Simulation summary

crystal & symmetry & case & functional & Sommerfeld coefficient [mJ/(mol K²)] \\
\hline
HfCoAl2 & Cmcm & - & PBEsol+DMFT & 5.388 \\
TiNi5As & P4/mmm & - & PBEsol+DMFT & 9.464 \\
Mg2AuNi & P4/mmm & - & PBEsol+DMFT & 5.004 \\
tetragonal Fe$_2$PdB$_2$ & P4/mbm, no. 127 & - & PBEsol+DMFT & 48.575 \\
tetragonal CrCo$_3$ & I4/mmm, no. 139 & +0.5% biaxial strain in the (001) plane & PBEsol+DMFT & 28.200 \\
Ta2Mo3Ni & R-3m & - & PBEsol+DMFT & 21.690 \\
tetragonal IrNi$_6$Ag & P4/mmm, no. 123 & - & PBEsol+DMFT & 44.624 \\
rhombohedral Zr$_2$VFe$_3$ & R-3m, no. 166 & at 8 GPa & PBEsol+DMFT & 42.438 \\